- monoclinic Sn2SeS in P2_1/m: r2SCAN+rVV10 M_tot 0.00 μB per formula unit
- MnFeGe4 in I422: GGA-PBEsol (remark: another spin order may be lower) M_tot 2.44 μB per formula unit
- rhombohedral SnInSb9 in R3m: r2SCAN+rVV10 M_tot 0.00 μB per formula unit
- RhAu2Al2 in I4/mmm: r2SCAN meta-GGA M_tot 0.00 μB per formula unit
- hexagonal Ir3PuB2 in P6/mmm: GGA-PBEsol (remark: other calculations of this phase find no net moment) M_tot 5.15 μB per formula unit
- monoclinic H2PbFe2As2O10 in C2/m: LAK (remark: other calculations of this phase find no net moment) M_tot 10.00 μB per formula unit
- La7TmNb24O72 in Cm: r2SCAN meta-GGA (remark: 4f moments left out) M_tot 0.00 μB per formula unit
- hexagonal ZrHf5N6 in P6_3/mmc: r2SCAN meta-GGA M_tot 0.00 μB per formula unit
- Co3Au2HgSn2 in Fmmm: r2SCAN meta-GGA M_tot 4.83 μB per formula unit
- orthorhombic GaNaTe2 in Fdd2: r2SCAN+rVV10 M_tot 0.00 μB per formula unit
- cubic AlRh2Mn in Fm-3m: HSE06 hybrid DFT (remark: other calculations of this phase find no net moment) M_tot 4.71 μB per formula unit
- tetragonal CuMn3 in P4/nmm: r2SCAN meta-GGA M_tot 0.00 μB per formula unit
- tetragonal FeNb5 in P4/mmm: GGA-PBEsol M_tot 0.45 μB per formula unit
- rhombohedral Nb6MnK2Cl18 in R-3: r2SCAN+U M_tot 5.00 μB per formula unit
- NaLuTe2 in Fd-3m: r2SCAN meta-GGA M_tot 0.00 μB per formula unit
- SrNi2 in P4/nmm: GGA-PBE M_tot 0.00 μB per formula unit
- monoclinic MnKCs2O4 in P2_1/m: r2SCAN+U (remark: the magnetic order is undecided) M_tot 0.00 μB per formula unit
- orthorhombic In4As3P in Pmm2: r2SCAN+rVV10 M_tot 0.00 μB per formula unit
- monoclinic Hf3Ba2O8 in C2/m: r2SCAN meta-GGA M_tot 0.00 μB per formula unit
- rhombohedral MnSO3 in R-3: r2SCAN+U M_tot 0.00 μB per formula unit
- cubic AlCo2Si in Fm-3m: r2SCAN meta-GGA M_tot 1.2 μB per formula unit
- orthorhombic FeTi in Cmmm: GGA-PBE M_tot 0.29 μB per formula unit
- rhombohedral Ru9Ca5Si4 in R-3m: r2SCAN meta-GGA M_tot 2.60 μB per formula unit
- orthorhombic CrScO4 in Cmcm: DFT-LDA (remark: another spin order may be lower) M_tot 1.00 μB per formula unit
- orthorhombic TiCs2O2F2 in Fmm2: r2SCAN+rVV10 M_tot 0.00 μB per formula unit
- tetragonal Cr2YGeSi in I4mm: r2SCAN meta-GGA (remark: not the ground state) M_tot 6.22 μB per formula unit
- orthorhombic TaSmN2 in Pnma: r2SCAN meta-GGA (remark: 4f moments left out) M_tot 0.00 μB per formula unit
- orthorhombic GaSbH2Cl2 in Imm2: r2SCAN+D4 M_tot 0.00 μB per formula unit
- rhombohedral Sb4MnSe8 in R-3m: MS0 (remark: another spin order may be lower) M_tot 4.09 μB per formula unit
- rutile-type CoF2: rev-vdW-DF2 (remark: in its own antiferromagnetic order) M_tot 0.00 μB per formula unit
- La3ThP4 in Pm-3m: r2SCAN meta-GGA M_tot 0.00 μB per formula unit
- rhombohedral MoMn2N in R3m: N12 (remark: another spin order may be lower) M_tot 1.36 μB per formula unit